Computed values

When MnAl4As4Se [R3m] is calculated with HSE06, the total magnetic moment is 0.00 μB/formula unit.
We ran r2SCAN+SOC on MgCo [Pm-3m] (remark: another spin order may be lower) and found that its total magnetic moment is 1.14 μB/formula unit.
When VMoO5 (vanadyl molybdate) [P4/n] is calculated with HSE06 (remark: in its own antiferromagnetic order), the total magnetic moment is 0.00 μB/formula unit.
When FeBiTe3 [Pm-3m] is calculated with r2SCAN+rVV10 (remark: doubtful; another spin order may be lower), the total magnetic moment is 2.99 μB/formula unit.
When MoNb3Se8 [Pm] is calculated with rev-vdW-DF2, the total magnetic moment is 0.00 μB/formula unit.
We ran SCAN on La3Se4 [I-43d] and found that its total magnetic moment is 0.00 μB/formula unit.
We ran AM05 on NbVO4 [Cmmm] (remark: other calculations of this phase find no net moment) and found that its total magnetic moment is 1.87 μB/formula unit.
We ran r2SCAN on Ca2RuO4 (dicalcium ruthenate) [P2_1/c] and found that its total magnetic moment is 2.00 μB/formula unit.
When Pb2Hf [P6_222] is calculated with r2SCAN, the total magnetic moment is 0.00 μB/formula unit.
When Cd33Br64 [R-3] is calculated with r2SCAN+rVV10, the total magnetic moment is 0.00 μB/formula unit.
We ran r2SCAN on Ga2BeThSi [I4mm] and found that its total magnetic moment is 0.00 μB/formula unit.
When BiLi4Se2I3 [P3m1] is calculated with r2SCAN+D4, the total magnetic moment is 0.00 μB/formula unit.
We ran HSE06 on Ta2Zn2NF11 [C2] and found that its total magnetic moment is 0.00 μB/formula unit.
We ran r2SCAN on ZnPt2Ca3 [Pnma] and found that its total magnetic moment is 0.00 μB/formula unit.
We ran r2SCAN on TiIn4O8 [R3] and found that its total magnetic moment is 0.00 μB/formula unit.
When MgAl3GeAsTe2 [P21] is calculated with HSE06, the total magnetic moment is 0.00 μB/formula unit.